First-principles data

hexagonal TiC (titanium carbide) (space group P63mc) | PBEsol | conventional cell volume (Z = 6): 130.4 Å³ | volume per atom: 10.87 Å³
Ti2TcO6 (space group Pbcn) | r2SCAN | conventional cell volume (Z = 4): 377.3 Å³ | volume per atom: 10.48 Å³
orthorhombic Al2N3Sc (space group Imm2) | r²SCAN+rVV10 | conventional cell volume: 139.4 Å³ | number of atoms in the cell: 12 | volume per atom: 11.62 Å³
rhombohedral BeK3P2Rb (space group R3m) | r²SCAN+D3(BJ) | conventional cell volume (hexagonal axes, 21 atoms): 678.1 Å³
3R-molybdenum disulfide | optPBE-vdW | conventional cell volume (hexagonal axes): 168.8 Å³ | number of formula units Z: 3
tetragonal InLuN4Sc2 (space group P4/mmm) | r2SCAN | conventional cell volume: 98.56 Å³ | number of formula units Z: 1
hexagonal Fe4GaInN2 (space group P-6m2) | HSE06 (remark: doubtful) | conventional cell volume: 106.7 Å³ | number of atoms in the cell: 8 | volume per atom: 13.33 Å³
orthorhombic La2Mg (space group Cmcm) | MACE-MPA-0 (machine-learned potential) | conventional cell volume (Z = 4): 394.2 Å³
SrCu3 (space group R-3m) | PBEsol | conventional cell volume (hexagonal axes, 12 atoms): 231.1 Å³ | volume per atom: 19.26 Å³
hexagonal CaHCl (calcium hydride chloride) (space group P63/mmc) | PBE | conventional cell volume (Z = 2): 105.6 Å³ | volume per atom: 17.61 Å³
triclinic SSe3Sn2 (space group P-1) | HSE06+D3 | conventional cell volume (12 atoms): 316.7 Å³
trigonal CdPb5S5Se (space group P3m1) | HSE06 | conventional cell volume: 310.9 Å³ | number of formula units Z: 1
hexagonal Ca3Cd2Sr (space group P6/mmm) | r2SCAN | conventional cell volume: 232.0 Å³ | number of formula units Z: 1
cubic GePb (space group F-43m) | rSCAN | conventional cell volume (Z = 4): 254.9 Å³
tetragonal BrCsIRb (space group P4/mmm) | optB88-vdW | conventional cell volume: 200.5 Å³ | number of formula units Z: 1 | volume per atom: 50.13 Å³
HfSi3C2Ge2 (space group Pm) | PBEsol | conventional cell volume (Z = 1): 127.3 Å³ | volume per atom: 15.91 Å³
In2Al3N5 (space group C2) | HSE06 | conventional cell volume: 243.2 Å³ | number of atoms in the cell: 20
ZrTaTi2Si4 (space group Pmmm) | PBE | conventional cell volume: 127.8 Å³ | number of atoms in the cell: 8 | volume per atom: 15.98 Å³
ReB2-type WB2 (space group P63/mmc) | PBEsol | conventional cell volume (6 atoms): 56.67 Å³
orthorhombic AuZn2 (space group Cmcm) | r2SCAN | conventional cell volume: 183.0 Å³ | number of formula units Z: 4
orthorhombic CuPt3Ti4 (space group Pmmm) | r2SCAN | conventional cell volume: 119.7 Å³ | number of formula units Z: 1
KNaTi2O5 (space group Cm) | r²SCAN+rVV10 | conventional cell volume: 261.9 Å³ | number of formula units Z: 2 | volume per atom: 14.55 Å³
YAg3Zn2 (space group P63/mmc) | r2SCAN | conventional cell volume: 223.4 Å³ | number of atoms in the cell: 12
orthorhombic Ir2Ti (space group Cmmm) | vdW-DF | conventional cell volume (12 atoms): 183.1 Å³
monoclinic Al4Fe6HfMn (space group C2/m) | MACE-MPA-0 (machine-learned potential) | conventional cell volume (Z = 2): 300.4 Å³
tetragonal Si2Sn (space group I-4m2) | PET-OMat-S (machine-learned potential) | conventional cell volume: 301.4 Å³ | number of atoms in the cell: 12 | volume per atom: 25.12 Å³
Ag (silver) | LDA | conventional cell volume: 64.00 Å³ | number of atoms in the cell: 4
monoclinic MgS2Zn (space group Cc) | PBEsol | conventional cell volume: 666.7 Å³ | number of atoms in the cell: 32
cubic Ga4PSb3 (space group P-43m) | PBEsol | conventional cell volume (8 atoms): 209.8 Å³ | volume per atom: 26.23 Å³
Ca2InN (space group Cmcm) | LDA | conventional cell volume (16 atoms): 326.7 Å³
cubic cesium tin chloride (space group Pm-3m) | PBE | conventional cell volume (5 atoms): 178.5 Å³ | volume per atom: 35.70 Å³
Ba2Pt2InSnGe4 (space group P4mm) | r2SCAN | conventional cell volume: 234.9 Å³ | number of atoms in the cell: 10 | volume per atom: 23.49 Å³